{"formula": "intermetallic MnFe2Sn3", "sg": "Cmmm, No. 65", "xc": "DFT (r2SCAN)", "ΔE_f [eV atom⁻¹]": 0.02}
{"formula": "Ti3Cr3CN5", "sg": "P3m1, No. 156", "case": "neutral V_{N} (site 4 of 5), periodic cell with 48 atoms", "xc": "DFT (r2SCAN)", "remark": "not the ground state", "mean outward NN displacement Δr around the defect [Å]": 0.034, "displacement d_max of the most displaced host atom [Å]": 0.053}
{"formula": "Sc3Rh2Ga4", "sg": "C2/m", "xc": "DFT (r2SCAN)", "mean atomic volume [Å³ per atom]": 17.0}
{"formula": "Ca2RhIr3Sn4", "sg": "P-4m2", "case": "119Sn Mössbauer spectrum", "xc": "DFT (r2SCAN)", "mean IS (vs. CaSnO3 or SnO2) [mm/s]": 1.57}